Calculated properties

[r2SCAN] monoclinic intermetallic WRuPt₄ in C2/m: mean Bader charge on tungsten atoms = 1.34 e, mean Bader charge on ruthenium atoms = 0.30 e, mean Bader charge on platinum atoms = -0.41 e